Calculated properties

[r2SCAN + SOC] ordered Ga0.25Al0.75N (Cm), holes: Seebeck coefficient at 300 K (doping 1e+18 per cm³) = 567 μV/K, Seebeck coefficient at 300 K (doping 1e+19 per cm³) = 371 μV/K, Seebeck coefficient at 300 K (doping 1e+20 per cm³) = 194 μV/K, Seebeck coefficient at 300 K (doping 1e+21 per cm³) = 98 μV/K
[r2SCAN + SOC] Pb(SeO3)2 (P2_1/c), electron transport: Seebeck coefficient at 300 K (doping 1e+18 per cm³) = -529 μV/K, Seebeck coefficient at 300 K (doping 1e+19 per cm³) = -333 μV/K, Seebeck coefficient at 300 K (doping 1e+20 per cm³) = -154 μV/K, Seebeck coefficient at 300 K (doping 1e+21 per cm³) = -41 μV/K